DFT (r2SCAN) run on rhombohedral ScZrAl4 [R-3m] finished: cell volume V (hexagonal axes) = 639.0 Å³, number of formula units Z = 6
DFT (r2SCAN) run on trigonal Pt3Zn2Sn [P-3m1] finished: cell volume V (Z = 1) = 93.88 Å³, volume per atom = 15.65 Å³
DFT (PBEsol) run on KRbCaZn2Se4 [Cm] finished: cell volume V = 479.3 Å³, number of formula units Z = 2
DFT (PBEsol) run on hexagonal CsBaCO3F [P-6m2] finished: cell volume V = 135.3 Å³, number of atoms in the cell = 7
DFT-LDA run on rhombohedral Li2CdZnSb2 [R3m] finished: cell volume V (hexagonal axes) = 395.7 Å³, number of formula units Z = 3
HSE06+D3 run on triclinic C28H24N2O4S4 [P-1] finished: cell volume V (62 atoms) = 642.2 Å³, volume per atom = 10.36 Å³
DFT (r2SCAN) run on tetragonal Pt8Pd2ZnHg [I4/mmm] finished: cell volume V = 369.9 Å³, number of formula units Z = 2
DFT (r2SCAN) run on Ti3Mn3O [Fd-3m] finished: cell volume V (Z = 16) = 1426 Å³